| Formula | Space group | Case | Method | Remark | Result |
|---|---|---|---|---|---|
| BFeW | Pnma | - | r2SCAN | - | rms displacement along one axis at 0 K (W) 0.026 Å; rms displacement along one axis at 0 K (Fe) 0.035 Å; rms displacement along one axis at 0 K (B) 0.056 Å |
| Al2Ge2O7 | P-1 | (010)-oriented surface | r2SCAN | - | surface energy 1.2 J/m2 |
| α-Al2O3 | - | - | r2SCAN | - | mean on site force constant (Al) 346 N/m; mean on site force constant (O) 304 N/m |
| BiLaTe | Pnma | - | HSE06 | - | theoretical least direct gap 0.75 eV |
| Zr4AuInC2 | P-6m2 | - | r2SCAN | - | electrons per atom (filled shells, In 5p) 2.2; band centre from the Fermi level (filled shells, In 5p) -2.23 eV; electrons per atom (filled shells, C 2p) 3.3; band centre from the Fermi level (filled shells, C 2p) -3.22 eV |
| Ca5SnTe6 | C2/m | free holes | r2SCAN + SOC | - | highest power factor over relaxation time (300 K) 12 ×10¹⁰ W/(m K² s); highest power factor over relaxation time (600 K) 23 ×10¹⁰ W/(m K² s); highest power factor over relaxation time (900 K) 28 ×10¹⁰ W/(m K² s) |
| rhombohedral Ba2BiSbO6 (11-20) covered by cubic AcH2 (110) | - | - | r2SCAN+rVV10 with HSE06 band edges | this method failed a lab check: a barrier's change between two metals on one substrate | electron barrier -0.104 eV; hole barrier 2.81 eV |
| Zr8Fe3Ge | P422 | - | LDA | - | density of states within about 0.4 eV of the Fermi level 1.500 states/eV per atom; spin polarisation near the Fermi level -3.44 %; largest spin moment on one atom 0.953 μB |